DFT results

Calculations on In3GaAlN5 (R3m) with GFN1-xTB (tight binding) yield a cell volume (hexagonal axes, 30 atoms) of 459.5 Å³. With r2SCAN+rVV10, we obtain for KNaTe (Pnma) a cell volume (Z = 4) of 398.8 Å³. Calculations on CuIr2Rh (P4mm) with MS1 yield a cell volume of 52.83 Å³, a number of atoms in the cell of 4 and a volume per atom of 13.21 Å³. With vdW-DF3-opt2, we obtain for Pb2Y (Cmcm) a cell volume of 336.4 Å³, a number of formula units Z of 4 and a volume per atom of 28.04 Å³. With DFT-r2SCAN, we obtain for Rb2KHoF6 (Fm-3m) a cell volume of 802.4 Å³ and a number of formula units Z of 4. With r2SCAN+U, we obtain for CsNiTc2O8 (P-1) a cell volume (12 atoms) of 212.3 Å³. With AM05, we obtain for AlMg (Fd-3m) a cell volume of 609.8 Å³ and a number of atoms in the cell of 32. Calculations on Rb2Te9 (C2) with r2SCAN+rVV10 yield a cell volume (22 atoms) of 823.9 Å³ and a volume per atom of 37.45 Å³.